[PBEsol+DMFT] NbW (No. 227): largest persistent d-electron local moment in the paramagnet = 0.062 Bohr magnetons, largest equal-time local magnetic moment of any d shell = 1.711 Bohr magnetons, quasiparticle mass renormalization = 1.052
[PBEsol+DMFT] RuPdCo (No. 156): largest persistent d-electron local moment in the paramagnet = 1.610 Bohr magnetons, largest equal-time local magnetic moment of any d shell = 1.868 Bohr magnetons, quasiparticle mass renormalization = 3.621
[PBEsol+DMFT] SrRhFeB2 (No. 119): largest persistent d-electron local moment in the paramagnet = 0.466 Bohr magnetons, largest equal-time local magnetic moment of any d shell = 1.748 Bohr magnetons, quasiparticle mass renormalization = 1.395
[PBEsol+DMFT] ScTiO (P4/nmm): largest persistent d-electron local moment in the paramagnet = 0.219 Bohr magnetons, largest equal-time local magnetic moment of any d shell = 1.648 Bohr magnetons
[PBEsol+DMFT] FeSn2 (No. 69): largest persistent d-electron local moment in the paramagnet = 1.193 Bohr magnetons, largest equal-time local magnetic moment of any d shell = 2.011 Bohr magnetons, quasiparticle mass renormalization = 3.244
[PBEsol+DMFT] RuSi (P4/nmm), on the lattice of PtSi: largest persistent d-electron local moment in the paramagnet = 0.313 Bohr magnetons, largest equal-time local magnetic moment of any d shell = 1.490 Bohr magnetons, quasiparticle mass renormalization = 1.471
[PBEsol+DMFT] Sr4RuO6 (R-3c): largest persistent d-electron local moment in the paramagnet = 1.723 Bohr magnetons, largest equal-time local magnetic moment of any d shell = 2.074 Bohr magnetons
[PBEsol+DMFT] ZrMo6P4 (No. 187), same cell size and shape as ZrFe6P4: largest persistent d-electron local moment in the paramagnet = 0.154 Bohr magnetons, largest equal-time local magnetic moment of any d shell = 1.693 Bohr magnetons, quasiparticle mass renormalization = 1.125
[PBEsol+DMFT] MgTiIrGa (No. 216), same cell size and shape as MgTiIrAl: largest persistent d-electron local moment in the paramagnet = 0.059 Bohr magnetons, largest equal-time local magnetic moment of any d shell = 1.629 Bohr magnetons
[PBEsol+DMFT] Mn3N2 (I4/mmm): largest persistent d-electron local moment in the paramagnet = 2.839 Bohr magnetons, largest equal-time local magnetic moment of any d shell = 3.214 Bohr magnetons
[PBEsol+DMFT] ZnMnO3 (No. 63): largest persistent d-electron local moment in the paramagnet = 2.841 Bohr magnetons, largest equal-time local magnetic moment of any d shell = 3.049 Bohr magnetons
[PBEsol+DMFT] MoPO5 (C2/c), at 4 GPa: largest persistent d-electron local moment in the paramagnet = 0.742 Bohr magnetons, largest equal-time local magnetic moment of any d shell = 1.675 Bohr magnetons, quasiparticle mass renormalization = 1.908
[PBEsol+DMFT] FeSc2Si2 (P4/mbm), on the lattice of FeTi2Si2: largest persistent d-electron local moment in the paramagnet = 0.469 Bohr magnetons, largest equal-time local magnetic moment of any d shell = 1.756 Bohr magnetons, quasiparticle mass renormalization = 1.452
[PBEsol+DMFT] La2Rh3Ge(10-10) slab (No. 194), film thickness 9.7 Å: largest persistent d-electron local moment in the paramagnet = 0.077 Bohr magnetons, largest equal-time local magnetic moment of any d shell = 1.229 Bohr magnetons, quasiparticle mass renormalization = 1.089
[PBEsol+DMFT] La2PdZnAs2O2 (P-4m2), +1.6% uniaxial strain along [100], other dimensions held: largest persistent d-electron local moment in the paramagnet = 0.056 Bohr magnetons, largest equal-time local magnetic moment of any d shell = 0.769 Bohr magnetons, quasiparticle mass renormalization = 1.023
[PBEsol+DMFT] CoMn (No. 123): largest persistent d-electron local moment in the paramagnet = 2.773 Bohr magnetons, largest equal-time local magnetic moment of any d shell = 3.189 Bohr magnetons
[PBEsol+DMFT] SrNi4O8 (No. 166), Be atom occupying an O lattice site (BeO) (site 1 of 2), site fraction 1/16: largest persistent d-electron local moment in the paramagnet = 1.852 Bohr magnetons, largest equal-time local magnetic moment of any d shell = 1.895 Bohr magnetons
[PBEsol+DMFT] CrHfCN (No. 8), neutral C vacancy defect (VC), cell size N_atoms = 32: largest persistent d-electron local moment in the paramagnet = 2.935 Bohr magnetons, largest equal-time local magnetic moment of any d shell = 3.256 Bohr magnetons
[PBEsol+DMFT] Ni3In (Pm-3m), Bi substituting for In, 1 in 8: largest persistent d-electron local moment in the paramagnet = 0.184 Bohr magnetons, largest equal-time local magnetic moment of any d shell = 0.999 Bohr magnetons
[PBEsol+DMFT] Mo2RuNiSi2 (No. 46): largest persistent d-electron local moment in the paramagnet = 0.420 Bohr magnetons, largest equal-time local magnetic moment of any d shell = 1.836 Bohr magnetons, quasiparticle mass renormalization = 1.222
[PBEsol+DMFT] Na2VS2F (No. 12), applied [010]–[100] shear of +3.38%: largest persistent d-electron local moment in the paramagnet = 1.701 Bohr magnetons, largest equal-time local magnetic moment of any d shell = 2.294 Bohr magnetons, quasiparticle mass renormalization = 3.170
[PBEsol+DMFT] MoWTl2O8 (Pmmm): largest persistent d-electron local moment in the paramagnet = 0.403 Bohr magnetons, largest equal-time local magnetic moment of any d shell = 1.635 Bohr magnetons, quasiparticle mass renormalization = 1.244
[PBEsol+DMFT] Ti3ZnN2 (No. 194): largest persistent d-electron local moment in the paramagnet = 0.131 Bohr magnetons, largest equal-time local magnetic moment of any d shell = 1.544 Bohr magnetons, quasiparticle mass renormalization = 1.191
[PBEsol+DMFT] FeCo3Pt2 (No. 10): largest persistent d-electron local moment in the paramagnet = 2.427 Bohr magnetons, largest equal-time local magnetic moment of any d shell = 2.716 Bohr magnetons
[PBEsol+DMFT] VSi (No. 225): largest persistent d-electron local moment in the paramagnet = 0.327 Bohr magnetons, largest equal-time local magnetic moment of any d shell = 1.869 Bohr magnetons, quasiparticle mass renormalization = 1.318
[PBEsol+DMFT] YNi4As2 (No. 136): largest persistent d-electron local moment in the paramagnet = 0.100 Bohr magnetons, largest equal-time local magnetic moment of any d shell = 1.002 Bohr magnetons, quasiparticle mass renormalization = 1.459
[PBEsol+DMFT] α-MnMoO4-type CrVO4, under an applied pressure of 3 GPa: largest persistent d-electron local moment in the paramagnet = 2.858 Bohr magnetons, largest equal-time local magnetic moment of any d shell = 3.022 Bohr magnetons
[PBEsol+DMFT] VMoP2 (No. 194): largest persistent d-electron local moment in the paramagnet = 0.230 Bohr magnetons, largest equal-time local magnetic moment of any d shell = 1.870 Bohr magnetons, quasiparticle mass renormalization = 1.240
[PBEsol+DMFT] La2Pd2PBiO2 (No. 99), under an applied pressure of 5 GPa: largest persistent d-electron local moment in the paramagnet = 0.011 Bohr magnetons, largest equal-time local magnetic moment of any d shell = 0.762 Bohr magnetons, quasiparticle mass renormalization = 1.016
[PBEsol+DMFT] Co3Ru3Ge2Si (P-62m): largest persistent d-electron local moment in the paramagnet = 0.947 Bohr magnetons, largest equal-time local magnetic moment of any d shell = 1.633 Bohr magnetons, quasiparticle mass renormalization = 2.175
[PBEsol+DMFT] CoFe2Ni9 (No. 123): largest persistent d-electron local moment in the paramagnet = 2.501 Bohr magnetons, largest equal-time local magnetic moment of any d shell = 2.730 Bohr magnetons
[PBEsol+DMFT] VMnS4 (P-1): largest persistent d-electron local moment in the paramagnet = 2.914 Bohr magnetons, largest equal-time local magnetic moment of any d shell = 3.189 Bohr magnetons